Calculated properties

AlInS2 (space group R-3m) by SCAN+rVV10 → unit cell volume (hexagonal axes) 241.5 Å³, number of formula units Z 3